Calculated properties

At the r²SCAN+DMFT at 600 K with no U on the anions level, LiMgV₄N₆ (P6₃22) (double counting: following, bands: r2scan, kelvin: 600, wavelength: 5000) shows a paramagnet's gap in DMFT's optics of 0.0 eV, a reflectance at 5000 nm by DMFT of 80 %, an absorption coefficient at 5000 nm by DMFT of 19.4 per μm, a weight of the conductivity under 0.5 eV by DMFT, as a share of the bands' of 102 %, a solar absorptance of a flat surface by DMFT of 57 % and a daylight transmittance of a metal's 10 nm film by DMFT of 38 %.
At the r²SCAN+DMFT at 600 K with no U on the anions level, Ti₂VN₃ (P3̄m1) (double counting: following, bands: r2scan, kelvin: 600, wavelength: 633) shows a paramagnet's gap in DMFT's optics of 0.0 eV, a reflectance at 633 nm by DMFT of 63 %, an absorption coefficient at 633 nm by DMFT of 58.9 per μm, a weight of the conductivity under 0.5 eV by DMFT, as a share of the bands' of 58 %, a solar absorptance of a metal's flat surface by DMFT of 39 % and a daylight transmittance of a 10 nm film by DMFT of 54 %.